Computed values

BSE on r²SCAN gives α-sodium trioxovanadate(V) [C2/c, no. 15] a linear dichroism of the O K edge of 4.67 Mb and a depth of the O K edge's first peak under the conduction band by the Bethe-Salpeter equation of 3.3 eV.